Simulation summary

Cu substituting for Au (Cu_Au) (14-fold site) in Ca3Au4Sn in R-3m (1 in 16) was studied in DFT (r2SCAN), where its substitution energy E_sub equals 1.33 eV.
AlBP2 in P3m1 (at 5 GPa) was studied in SevenNet-l3i5 (machine-learned potential), where its cell volume per atom equals 15.0 Å³/atom.
TlCuPaSe3 in Cmcm was studied in r2SCAN+rVV10, where its nearest-neighbour Cu–Se distance equals 2.44 Å, its nearest-neighbour Pa–Se distance equals 2.84 Å and its nearest-neighbour Tl–Se distance equals 3.32 Å.
CaSnGe in Cmcm was studied in DFT (r2SCAN), where its spectral extent of optical hyperbolicity equals 0.00 eV and its absorptive part ε2 of the interband dielectric function averaged from 800 to 2500 nm equals 32.
Within DFT (r2SCAN), Ba3Al2HfO8 in P-3m1 is found to have a calculated bandgap energy of 4.61 eV.
PrEr3S6 in P21/m was studied in DFT (r2SCAN), where its vibrational free energy F_vib at T = 50 K equals 34 meV per atom, its vibrational free energy F_vib at T = 100 K equals 30 meV per atom, its vibrational free energy F_vib at T = 200 K equals 13 meV per atom, its vibrational free energy F_vib at T = 298 K equals -16 meV per atom, its vibrational free energy F_vib at T = 600 K equals -145 meV per atom and its vibrational free energy F_vib at T = 1000 K equals -375 meV per atom.
Within r2SCAN+SOC, cubic magnesium germanide is found to have a ΔSO of 0.19 eV, a SOC-induced valence-band spin splitting of 0.00 meV, a valence-band linear Rashba/Dresselhaus spin-splitting coefficient of 0.00 eV Å, a CB spin splitting of 0.00 meV and a CB spin-splitting coefficient α of 0.00 eV Å.
FePS in P2/m was studied in DFT (r2SCAN), where its P-site Vzz equals -5.73 ×10²¹ V/m², its electric field gradient asymmetry η at the phosphorus nucleus equals 0.47, its S-site Vzz equals 13.0 ×10²¹ V/m², its electric field gradient asymmetry η at the sulfur nucleus equals 0.17, its unsigned quadrupole coupling constant (QCC) of S equals 21.8 MHz and its frequency of the uppermost S NQR line equals 11.0 MHz.